Calculated properties

Y2ScIn9 [P4/mmm]
functional: r2SCAN meta-GGA
L* value: 88
CIELAB a*: 0.00
b* value: 4
CIE 1976 a,b chroma: 4

orthorhombic NiCuGe [Amm2, #38]
functional: DFT (PBEsol)
remark: without LO-TO splitting
top zone-centre optical mode: 345 cm-1

CaSnSe2F [P4/nmm]
functional: r2SCAN+rVV10
luminous transmittance of a 10 nm thick film: 80 %
width of the hyperbolic region: 1.23 eV
mean imaginary part of the interband dielectric function from 800 to 2500 nm: 0.38

Rb2TcBrCl5 [I4mm]
functional: r2SCAN with spin–orbit coupling
anisotropy constant K: -0.26 MJ/m³
anisotropy energy E_ani: -0.41 meV per magnetic atom

cubic NpNi2 [Fd-3m, #227]
functional: r2SCAN meta-GGA
G-modulus: 50.9 GPa
Young modulus: 135 GPa
Poisson ratio (ν): 0.33
volumetric mass density: 13.2 g/cm³
incompressibility K: 131 GPa
universal elastic anisotropy index: 0.02

MgFe4P12 [Im-3]
functional: r2SCAN meta-GGA
reflectance at 450 nm: 47 %
reflectance at 550 nm: 43 %
reflectance at 633 nm: 41 %
reflectance at 650 nm: 41 %

P63/mmc Ta2GaC(0001) on I-42d MgGeAs2(110)
functional: r2SCAN+rVV10
minimum atom–atom distance between film and substrate: 2.55 Å
interface dipole potential: 0.54 eV

Ir4Zn3Si [I4/mmm]
functional: MS1
ΔEf: -0.28 eV/atom

triclinic Ba2Fe3HP6O22 [P-1, #2]
functional: HSE06 hybrid DFT
max abs(m) in Fe atomic spheres: 4.09 Bohr magnetons

hexagonal Hg2Tl6Sb [P-62m, #189]
functional: r2SCAN meta-GGA
ρ × λ (worst axis): 35.4 ×10⁻¹⁶ Ω m²

interface between α-FeSi2 and Si(001), with interfacial Sc
functional: r2SCAN meta-GGA
interfacial energy σ: 0.67 J/m²

monoclinic NbPd4Cu [C2/m, #12]
functional: r2SCAN meta-GGA
atomic volume: 14.8 Å^3/atom

BaSi6N8O [Imm2], at 6 GPa
functional: DFT (PBEsol)
remark: without LO-TO splitting
top zone-centre optical mode: 1150 cm-1

tetragonal Mg30ZnFeO32 [P4/mmm, #123], T = 300 K
functional: r2SCAN+U
intragranular κ_lat along the a axis (grain size 100 nm): 11 W/(m K)
phonon thermal conductivity in the b direction inside one 100 nm grain: 11 W/(m K)
phonon thermal conductivity in the c direction inside one 100 nm grain: 12 W/(m K)

Ag5Pt [Pmmm]
functional: GAM
density of states within about 0.2 eV of the Fermi energy: 0.299 states/eV per atom

tetragonal YIn7 [P4/mmm, #123]
functional: r2SCAN meta-GGA
ΔEf: -0.21 eV/atom

cubic perovskite lanthanum orthoferrite
functional: r2SCAN+rVV10
computed band gap Eg: 0.00 eV

orthorhombic RhPtB [Pmn21, #31]
functional: r2SCAN meta-GGA
D(EF): 0.33 per eV per atom

TaAg3Al2 [P63/mmc]
functional: DFT (PBEsol)
frequency of the lowest Γ-point optical mode (negative values denote imaginary frequencies): 39.23 cm-1

L12 TiAl3 [Pm-3m], (111) surface, ending in TiAl3 over TiAl3
functional: r2SCAN meta-GGA
average surface stress (fxx + fyy)/2 (positive in tension): 3.0 N/m

Pd3Se2 [C2/c]
functional: r2SCAN meta-GGA
L* value: 79
CIELAB a*: 3
b* value: 2
CIE 1976 a,b chroma: 4

tetragonal Mg2CuAg [P4/mmm, #123]
functional: r2SCAN meta-GGA
Mg-site Vzz: -0.04 ×10²¹ V/m²
Cu-site Vzz: -0.07 ×10²¹ V/m²
Cu-site field-gradient asymmetry parameter: 0.00
abs(CQ) for Cu: 0.381 MHz
highest Cu NQR frequency: 0.190 MHz
Ag-site Vzz: 0.42 ×10²¹ V/m²

tetragonal Fe2CoAl [P4mm, #99]
functional: r2SCAN meta-GGA
⟨V_Bader⟩(Fe): 12.8 Å³
⟨V_Bader⟩(Co): 14.8 Å³
⟨V_Bader⟩(Al): 6.8 Å³

β-Ga2O3 [C2/m], Be on Ga's site next to a vacancy of Ga
functional: r2SCAN meta-GGA
remark: Be_Ga–v_Ga(0) can rearrange into a lower defect; Be_Ga–v_Ga can rearrange into a lower defect
transition level (0/−2) above Ev: 0.64 eV